SrLaZnRuO6 (space group Pc), at T = 600 K | r2SCAN | phonon thermal conductivity 1.8 W m⁻¹ K⁻¹ | lattice thermal conductivity κl in the absence of isotopic disorder 1.8 W m⁻¹ K⁻¹ | κ_lat (grain size 100 nm) 1.6 W m⁻¹ K⁻¹ | lattice thermal diffusivity 0.57 mm²/s | isochoric heat capacity per unit volume 3.16 MJ/(m³ K) | heat-capacity-weighted anharmonic phonon linewidth as a percentage of frequency 7.2
K2FeGeTe4 (space group I-42m) | WC (remark: doubtful: it includes the strain energy of another functional's geometry) | formation energy -0.39 eV atom⁻¹
α-Gd2Mo3O12 | r2SCAN+U (remark: the magnetic order is undecided) | maximum local moment m_max 6.88 μ_B | μ0M 0.70 T | magnetic energy difference ΔE = E_other − EFM (lowest-energy other order) 0.0 meV per magnetic atom
CaFeZrNbO7 (space group C2/c) | HSE06 | largest sphere-integrated Fe moment magnitude 4.03 μ_B | largest sphere-integrated O moment magnitude 0.15 μ_B
ZrCuAu2Zn2 (space group P-3m1) | r2SCAN | worst-axis ρ0λ 14.5 ×10⁻¹⁶ Ω m²
tetradymite-type Sb2Te2Se, vanadium at the Sb position | r2SCAN+rVV10 with HSE06 band edges | (0/1-) CTL above the VBM 0.07 eV | (0/1-) CTL below the CBM 0.28 eV
Mg4HfPd5 (space group P4/mmm) | r2SCAN | Fermi-level DOS projected onto Hf 5d orbitals (per eV per Hf atom) 1.02 | Fermi-level DOS projected onto Pd 4d orbitals (per eV per Pd atom) 0.20
GaAl2C (space group P-3m1) | r2SCAN | calculated density 4.13 g/cm^3 | cohesive energy (E_coh) 4.34 eV atom⁻¹ | density of states at the Fermi energy 0.206 per eV per atom
Ni15ZnGe4 (space group P4/mmm) | r2SCAN | magnetic moment per atom 0.13 μB per atom
C16H16HgN2O8S2 (space group P-1) | r2SCAN+rVV10 | number of electrons in occupied 2p states per C atom 2.8 | occupied C 2p band center relative to the valence band maximum -4.95 eV | number of electrons in occupied 2p states per O atom 4.5 | occupied O 2p band center relative to the valence band maximum -3.21 eV | number of electrons in occupied 3p states per S atom 3.7 | occupied S 3p band center relative to the valence band maximum -3.90 eV
SrCaSn (space group Pnma), Li_Sr center | r2SCAN with HSE06 band edges | (0/1-) CTL above the VBM 0.01 eV | (0/1-) CTL below the CBM 0.66 eV
TiAs2O7 (space group C2/c), at T = 300 K | r2SCAN | lattice thermal conductivity along the a axis within a single 100 nm grain 4.9 W m⁻¹ K⁻¹ | phonon thermal conductivity in the b direction inside one 100 nm grain 3.7 W m⁻¹ K⁻¹ | single-grain lattice thermal conductivity κl (c axis, 100 nm grain) 5.1 W m⁻¹ K⁻¹